DFT results

We ran DFT (r2SCAN) on Ga4BAs3Sb2 (Cm) and found that its volume of the conventional unit cell is 457.6 Å³, its number of atoms in the cell is 20 and its volume per atom is 22.88 Å³. We ran DFT (PBEsol) on TiWGe2 (P4mm) and found that its conventional cell volume (Z = 1) is 61.01 Å³ and its volume per atom is 15.25 Å³. When CoFe6Si (P4/mmm, no. 123) is calculated with DFT (r2SCAN), the volume of the conventional unit cell is 91.28 Å³ and the number of atoms in the cell is 8. When lutetium orthovanadate (P2/c, no. 13) is calculated with DFT (PBEsol), the cell volume is 129.5 Å³ and the number of formula units Z is 2. When MoHfS4 (P-6m2, no. 187) is calculated with PBE+D3(BJ), the volume of the unit cell (Z = 1) is 115.5 Å³. When 27R-silicon carbide (R3m, no. 160) is calculated with DFT (PBEsol), the volume of the conventional unit cell (hexagonal axes, 54 atoms) is 557.8 Å³. When Be2SeS (R3m, no. 160) is calculated with DFT (r2SCAN), the conventional cell volume (hexagonal axes) is 189.5 Å³, the number of formula units Z is 3 and the volume per atom is 15.79 Å³. We ran DFT (r2SCAN) on Ca2NaNTe (C2/m, no. 12) and found that its cell volume V is 222.4 Å³ and its number of atoms in the cell is 10.